DFT-HSE06 predicts that InAl2NAs2 (space group Imm2, #44) (-2.25% biaxial strain in the (100) plane) has a first-shell N bond distance (max.) of 1.849 Å and an out-of-plane strain ε⊥ for the (100) orientation of 1.614 %.